Simulation summary

formula; symmetry; method; remark; result
Mo2W2Nb; Fmmm; MACE-MPA-0 (machine-learned potential); -; "unit cell volume (20 atoms) 325.3 Å³; volume per atom 16.27 Å³"
Ag2BaTe2O8; P1; r2SCAN meta-GGA; -; unit cell volume (Z = 1) 204.9 Å³
LaNa3As2; C2/m; DFT (PBEsol); -; "conventional cell volume 282.7 Å³; number of formula units Z 2; volume per atom 23.56 Å³"
WV2Ge6; C222; r2SCAN meta-GGA; -; unit cell volume (Z = 2) 265.1 Å³
ZnHgCd4Te6; P3m1; PET-OMAD-S (machine-learned potential); -; "volume of the unit cell 399.2 Å³; number of formula units Z 1"
CdAg2GeTe3Se; Cm; r2SCAN+rVV10; -; "volume of the unit cell 481.1 Å³; number of atoms in the cell 16"
PdSe6Br2; P-1; DFT-LDA; doubtful: it relaxed to a cell whose proportions differ from the given one's by over 8%; unit cell volume (Z = 1) 214.1 Å³
Ta7CaO9; P4/mmm; r2SCAN meta-GGA; -; "unit-cell volume 212.5 Å³; number of formula units Z 1"
Sr2Ba3CdPb2Te8; C2/m; DFT (PBEsol); -; "cell volume (32 atoms) 1173 Å³; volume per atom 36.67 Å³"
KTe3; Cmcm; optB86b-vdW; -; conventional cell volume (16 atoms) 582.9 Å³
GaB5N3P3; Amm2; rVV10; -; "unit-cell volume 369.7 Å³; number of formula units Z 2"
AgMg2GaSe4; I-42m; PET-OMat-S (machine-learned potential); -; "unit cell volume (16 atoms) 421.3 Å³; volume per atom 26.33 Å³"